Q: What does DFT-r2SCAN give for ZrYSi2 [Amm2] (remark: metallic, and in good metals electrons carry most of the heat)?
A: The bulk over shear modulus is 1.50, the longitudinal sound speed is 6.62 km/s, the transverse sound speed is 3.93 km/s, the mean sound speed is 4.36 km/s, the Debye temperature is 482 K and the minimum lattice thermal conductivity is 1.1 W/(m K).

Task: estimate the r²SCAN with HSE06 band edges result for Ho_{Y} in high-temperature yttrium(III) borohydride (at the chemical potentials of the host's decomposition phases) (remark: further charges may be stable).
Answer: formation energy with Fermi level in mid gap 0.10 eV